Computed values

crystal  symmetry  functional  result
Sc2ZrAg6  #12  r²SCAN  energy above hull 102 meV/atom; cohesive energy 3.56 eV/atom; states at Fermi level 0.45 per eV per atom; unenhanced Sommerfeld coefficient 9.63 mJ/(mol K²); density 8.08 g/cm³
Na2Sn3Te6  #12  r2SCAN+rVV10  energy above hull 34 meV/atom; cohesive energy 2.97 eV/atom; states at Fermi level 0.40 per eV per atom; unenhanced Sommerfeld coefficient 10.2 mJ/(mol K²); density 5.50 g/cm³; formation energy with spin-orbit coupling -0.450 eV/atom
Y2RuRhAl  #44  r²SCAN  energy above hull 0.0 meV/atom; cohesive energy 5.45 eV/atom; states at Fermi level 0.51 per eV per atom; unenhanced Sommerfeld coefficient 5.95 mJ/(mol K²); density 6.78 g/cm³
Sc2Zn2Al  #127  r²SCAN  energy above hull 35 meV/atom; cohesive energy 3.34 eV/atom; states at Fermi level 0.62 per eV per atom; unenhanced Sommerfeld coefficient 7.30 mJ/(mol K²); density 4.47 g/cm³
AgMgMnCl6  #163  r2SCAN+U  energy above hull 23 meV/atom; states at Fermi level 0.24 per eV per atom; unenhanced Sommerfeld coefficient 5.04 mJ/(mol K²); density 3.31 g/cm³
Sc2Pd5Ag  #55  r²SCAN  energy above hull 0.0 meV/atom; cohesive energy 4.75 eV/atom; states at Fermi level 0.21 per eV per atom; unenhanced Sommerfeld coefficient 4.00 mJ/(mol K²); density 9.50 g/cm³
Ca2Ir3GaGe4  #115  r²SCAN  energy above hull 110 meV/atom; cohesive energy 4.94 eV/atom; states at Fermi level 0.52 per eV per atom; unenhanced Sommerfeld coefficient 12.2 mJ/(mol K²); density 9.22 g/cm³; formation energy with spin-orbit coupling -0.545 eV/atom
Ti4GaCN2  #194  r²SCAN  energy above hull 11 meV/atom; cohesive energy 6.25 eV/atom; states at Fermi level 0.50 per eV per atom; unenhanced Sommerfeld coefficient 9.44 mJ/(mol K²); density 5.50 g/cm³
RhIrBi6  #12  r2SCAN+rVV10  energy above hull 0.0 meV/atom; cohesive energy 3.70 eV/atom; states at Fermi level 0.05 per eV per atom; unenhanced Sommerfeld coefficient 0.88 mJ/(mol K²); density 11.38 g/cm³; formation energy with spin-orbit coupling -0.050 eV/atom
Ta2Nb2Pd  #69  r²SCAN  energy above hull 41 meV/atom; cohesive energy 6.71 eV/atom; states at Fermi level 1.06 per eV per atom; unenhanced Sommerfeld coefficient 12.55 mJ/(mol K²); density 12.53 g/cm³; formation energy with spin-orbit coupling -0.133 eV/atom
NbFeB  #51  r²SCAN  energy above hull 80 meV/atom; cohesive energy 6.25 eV/atom; states at Fermi level 0.45 per eV per atom; unenhanced Sommerfeld coefficient 3.18 mJ/(mol K²); density 7.92 g/cm³
ZrTa2P  #63  r²SCAN  energy above hull 33 meV/atom; cohesive energy 7.07 eV/atom; states at Fermi level 0.41 per eV per atom; unenhanced Sommerfeld coefficient 3.84 mJ/(mol K²); density 11.51 g/cm³; formation energy with spin-orbit coupling -0.822 eV/atom
Cr3CN  #63  r²SCAN  energy above hull 123 meV/atom; cohesive energy 4.80 eV/atom; states at Fermi level 0.49 per eV per atom; unenhanced Sommerfeld coefficient 5.75 mJ/(mol K²); density 6.35 g/cm³
Ag2CrTe4  #74  r2SCAN+rVV10  energy above hull 80 meV/atom; cohesive energy 3.00 eV/atom; states at Fermi level 0.52 per eV per atom; unenhanced Sommerfeld coefficient 8.61 mJ/(mol K²); density 6.72 g/cm³; formation energy with spin-orbit coupling -0.131 eV/atom
Ce2Mn2C3  #12  r²SCAN  energy above hull 19 meV/atom; cohesive energy 5.59 eV/atom; states at Fermi level 0.50 per eV per atom; unenhanced Sommerfeld coefficient 8.19 mJ/(mol K²); density 7.31 g/cm³
Ba2ZnF7  #15  r²SCAN  energy above hull 86 meV/atom; cohesive energy 4.40 eV/atom; states at Fermi level 0.66 per eV per atom; unenhanced Sommerfeld coefficient 15.6 mJ/(mol K²); density 5.00 g/cm³
CaScIn2  #123  r²SCAN  energy above hull 83 meV/atom; cohesive energy 3.22 eV/atom; states at Fermi level 0.29 per eV per atom; unenhanced Sommerfeld coefficient 2.72 mJ/(mol K²); density 5.28 g/cm³
ZrPdP  #62  r²SCAN  energy above hull 27 meV/atom; cohesive energy 5.55 eV/atom; states at Fermi level 0.45 per eV per atom; unenhanced Sommerfeld coefficient 3.18 mJ/(mol K²); density 7.95 g/cm³
Ba2SnSbSe5  #36  r2SCAN+rVV10  energy above hull 35 meV/atom; cohesive energy 3.98 eV/atom; states at Fermi level 0.17 per eV per atom; unenhanced Sommerfeld coefficient 3.69 mJ/(mol K²); density 5.52 g/cm³; formation energy with spin-orbit coupling -1.284 eV/atom
YSc2Al6  #191  r²SCAN  energy above hull 57 meV/atom; cohesive energy 4.24 eV/atom; states at Fermi level 0.35 per eV per atom; unenhanced Sommerfeld coefficient 7.47 mJ/(mol K²); density 3.29 g/cm³
Cs2TlCl4  I4/mmm  r2SCAN+rVV10  energy above hull 50 meV/atom; cohesive energy 3.10 eV/atom; states at Fermi level 0.12 per eV per atom; unenhanced Sommerfeld coefficient 2.03 mJ/(mol K²); density 4.04 g/cm³; formation energy with spin-orbit coupling -1.774 eV/atom
Sr2AgIn5  #63  r²SCAN  energy above hull 56 meV/atom; cohesive energy 2.74 eV/atom; states at Fermi level 0.39 per eV per atom; unenhanced Sommerfeld coefficient 7.28 mJ/(mol K²); density 6.27 g/cm³
Cs3RbTl2F9  P-3m1  r²SCAN  energy above hull 66 meV/atom; cohesive energy 3.52 eV/atom; states at Fermi level 0.12 per eV per atom; unenhanced Sommerfeld coefficient 4.2 mJ/(mol K²); density 5.46 g/cm³; formation energy with spin-orbit coupling -2.508 eV/atom
Ca2Au6Sn  #164  r²SCAN  energy above hull 6 meV/atom; cohesive energy 3.68 eV/atom; states at Fermi level 0.30 per eV per atom; unenhanced Sommerfeld coefficient 6.48 mJ/(mol K²); density 11.78 g/cm³; formation energy with spin-orbit coupling -0.568 eV/atom